Calculated properties

amorphous Al2O3–crystalline Ta3Os interface, interfacial oxygen 7 nm⁻²
functional: r2SCAN with HSE06 band edges
remark: a learned potential made the glass; doubtful
Schottky barrier height for holes: 3.703 eV

Ta2VTe6 (C2/m, No. 12)
functional: r2SCAN+rVV10
elastic stiffness C11: 40.3 GPa
elastic stiffness C12: 13.0 GPa
elastic stiffness C13: 24.3 GPa
elastic stiffness C22: 86.2 GPa
elastic stiffness C23: 14.5 GPa
elastic stiffness C33: 49.1 GPa

MgSnN2 (I-42d), at 300 K
functional: DFT (r2SCAN)
κph ∥ a: 48 W/m·K
b-axis lattice thermal conductivity: 48 W/m·K
κph ∥ c: 58 W/m·K

Ba2Pd5Sb4 (Fmmm)
functional: r2SCAN+rVV10
unscreened Drude plasma frequency ħω_p: 2.96 eV
minimum unscreened plasma energy over polarizations: 2.88 eV
lowest plasmon energy ħω_pl: 11.46 eV
solar absorptance αs (opaque): 49 %
visible transmittance T_vis at a film thickness of 10 nm: 37 %
bandwidth of hyperbolic dispersion: 0.00 eV

Cu2MgCr4S8 (R-3m)
functional: DFT (r2SCAN)
Curie temperature: 52 K
magnetic transition temperature (MFA): 130 K
Curie-Weiss temperature θCW: 121 K

BaAs2 (Pc, No. 7), C at the As position, Wyckoff site 2a, (x, y, z) = (0.11, 0.49, 0.24), atomic chemical potentials minimizing the defect formation energy
functional: r2SCAN+rVV10 with HSE06 band edges
E_f(q = -1, EF = E_VBM): 3.32 eV

TaFe4 (I4/m, No. 87)
functional: DFT (r2SCAN)
g(EF): 0.58 per eV per atom

LaCu2Sb2O4Te2 (I4/mmm, No. 139)
functional: r2SCAN+rVV10
elastic stiffness C11: 136 GPa
elastic stiffness C12: 57.6 GPa
elastic stiffness C13: 31.7 GPa
elastic stiffness C33: 81.2 GPa
elastic stiffness C44: 24.5 GPa
elastic stiffness C66: 56.7 GPa

CaV0.5Zr0.5O3 (Pnma, No. 62), statistically disordered mixed crystal
functional: r2SCAN+U
atomic volume: 11.9 Å³ per atom

stack of two Pb5S2I6 monolayers
functional: r2SCAN+rVV10
work of separation: 0.214 J m⁻²
tangential interface stiffness (Kt): 20.0 GPa/nm
interlayer gap between outermost atomic planes: 0.323 Å

Hg3S2O7 (C2, No. 5)
functional: r2SCAN+D4
atomic volume: 18.0 Å³ per atom

GeSiS4 (I-4, No. 82), Mn at the Ge position, at the allowed chemical potentials that minimize its formation energy
functional: r2SCAN with HSE06 band edges
E_f(q = -1, EF = E_VBM): 2.89 eV
E_f(q = -2, EF = E_VBM): 5.43 eV
E_f(q = -3, EF = E_VBM): 9.31 eV

Sc3Ti2N4 (P-3m1, No. 164)
functional: rev-vdW-DF2
enthalpy of formation: -1.81 eV atom⁻¹

TiW7 (P4/mmm, No. 123), neutral vacant Ti site, 32-atom supercell
functional: hybrid DFT (HSE06)
mean density of states in a window of roughly ±0.4 eV centred on EF: 0.439 states/eV per atom

Cd4S3Te (C2/c, No. 15)
functional: DFT-PBEsol
enthalpy of formation: -0.44 eV atom⁻¹

W3MoTe4Se4 (P-6m2, No. 187)
functional: r2SCAN+rVV10 shifted to the HSE06 gap
no(589 nm): 4.66
n (E ∥ c, λ = 589 nm): 3.69

Rb2Al2O(OH)6 (Aea2, No. 41)
functional: DFT (r2SCAN)
shortest O–H bond length: 0.97 Å
shortest Al–O bond length: 1.72 Å
shortest Rb–O bond length: 2.88 Å

BaPtWO6 (P312, No. 149)
functional: PET-OMAD-S (machine-learned potential)
atomic volume: 15.2 Å³ per atom

Y4FeSb (C2/c)
functional: DFT (r2SCAN)
iron electric field gradient (Vzz): 1.24 ×10²¹ V/m²
EFG asymmetry parameter η at the Fe site: 0.19
antimony electric field gradient (Vzz): 10.6 ×10²¹ V/m²
EFG asymmetry parameter η at the Sb site: 0.01
Sb quadrupolar coupling constant CQ (absolute value): 140 MHz
highest nuclear quadrupole resonance frequency of antimony: 41.9 MHz

PbSb2Te4 (R-3m, No. 166), Mössbauer hyperfine parameters of 121Sb
functional: r2SCAN+rVV10
Sb Mössbauer isomer shift with respect to InSb: -6.34 mm/s

PdZn3(213) (I4/mmm, No. 139)
functional: DFT (r2SCAN)
surface energy σ: 1.28 J m⁻²

TiTe2(0001) (P-3m1) on top of CuSe2(010) (Pnnm)
functional: r2SCAN+rVV10
work of separation: 0.302 J m⁻²
d_min (film–substrate): 3.38 Å
work function of the film minus that of the substrate: -0.210 eV

SbI3(10-11) (R-3) on top of Zr3GeO8(001) (I-42m)
functional: r2SCAN+rVV10 with HSE06 band edges
valence band discontinuity ΔEv (positive if higher in the film): 2.55 eV
conduction band discontinuity ΔEc (positive if higher in the film): -0.975 eV

ScNiIn (Pmma, No. 51)
functional: DFT (r2SCAN)
avg. Bader charge (Sc): 1.51 e
avg. Bader charge (Ni): -1.14 e
avg. Bader charge (In): -0.37 e